First-principles data

ZrWO₅ (space group I4mm) by r²SCAN → cell volume V (Z = 2) 274.4 Å³
Ca3AsBi (space group Pm-3m) by PBEsol → cell volume V (Z = 1) 162.9 Å³
Ta₂AuSi (space group P4/mmm) by LDA → cell volume V 62.14 Å³, number of formula units Z 1
rocksalt tin monoselenide (space group Fm-3m) by rev-vdW-DF2 (remark: doubtful) → cell volume V (Z = 4) 218.6 Å³
BiSbSe₃ (space group R3m) by PET-OMAD-S+D3(BJ) (machine-learned potential) → cell volume V (hexagonal axes, 15 atoms) 385.2 Å³, volume per atom 25.68 Å³
Ta2WTiC4 (space group I-4m2) by PET-MAD-S 1.6 (machine-learned potential) → cell volume V (Z = 2) 170.4 Å³
Y2HfTiO7 (space group Cm) by MACE-MPA-0 (machine-learned potential) → cell volume V 350.6 Å³, number of formula units Z 2, volume per atom 15.94 Å³
HfTiZr₂Te₈ (space group C2) by rev-vdW-DF2 → cell volume V 695.9 Å³, number of atoms in the cell 24
ZrTaTe4 (space group Cm) by r2SCAN+rVV10 → cell volume V (Z = 2) 351.2 Å³
MgSnO3 (space group Pm-3m) by PBEsol → cell volume V (5 atoms) 63.48 Å³
MgLaRhGe₂ (space group I-4m2) by PBEsol → cell volume V 192.9 Å³, number of atoms in the cell 10
awaruite (Ni₃Fe) by MEAM (force field) → cell volume V 44.88 Å³, number of formula units Z 1
Sc3In3GaN7 (space group R3m) by MACE-MPA-0 (machine-learned potential) → cell volume V (hexagonal axes) 499.4 Å³, number of formula units Z 3
Hf₄AsN₄Te (space group P-3m1) by r²SCAN → cell volume V (10 atoms) 157.5 Å³, volume per atom 15.75 Å³
YRh3C (space group Pm-3m) by r²SCAN → cell volume V (Z = 1) 71.55 Å³, volume per atom 14.31 Å³
zincblende gallium nitride by PBE → cell volume V 94.16 Å³, number of formula units Z 4
ThPd (space group Pnma) by r²SCAN → cell volume V (Z = 4) 195.4 Å³
CuGa₂Si₂ (space group Cmcm) by r²SCAN → cell volume V (Z = 32) 2744 Å³, volume per atom 17.15 Å³
Fe₄C₃O (space group R-3m) by MACE-MPA-0 (machine-learned potential) → cell volume V (hexagonal axes) 223.8 Å³, number of formula units Z 3
GaAgTe2 (space group P-421m) by LDA → cell volume V (Z = 2) 199.9 Å³, volume per atom 24.99 Å³
BaRh2 (space group Imma) by r²SCAN → cell volume V (12 atoms) 267.6 Å³, volume per atom 22.30 Å³
K2S5 (space group C2/m) by r2SCANh → cell volume V 347.0 Å³, number of atoms in the cell 14
Cs8Nb2O9 (space group P-1) by r²SCAN → cell volume V (19 atoms) 502.0 Å³
PdB (space group Cmcm) by TM → cell volume V 81.34 Å³, number of atoms in the cell 8, volume per atom 10.17 Å³
BaSrCa₂Te₈ (space group P422) by PBEsol → cell volume V 391.1 Å³, number of formula units Z 1, volume per atom 32.59 Å³
manganese bismuth (MnBi) (space group P6₃/mmc) by CHGNet 0.3.0 (machine-learned potential) (remark: doubtful: it relaxed to a cell whose proportions differ from the given one's by over 8%) → cell volume V (4 atoms) 92.29 Å³
LaHgCd (space group P-6m2) by r²SCAN → cell volume V (Z = 1) 80.40 Å³
C₁₅H₅BBr₂Cl₄F₂N₂O (space group P-1) by r2SCAN+rVV10 → cell volume V (64 atoms) 883.8 Å³
KTlZn₂P₂ (space group P-3m1) by r²SCAN → cell volume V 143.7 Å³, number of formula units Z 1
TiZr2Si2 (space group P4/mbm) by PBEsol → cell volume V (10 atoms) 172.5 Å³
KBaBi (space group F-43m) by PET-OMat-S+D3(BJ) (machine-learned potential) → cell volume V (Z = 4) 571.7 Å³
BaMgSiO4 (space group I-4) by r²SCAN → cell volume V 218.0 Å³, number of atoms in the cell 14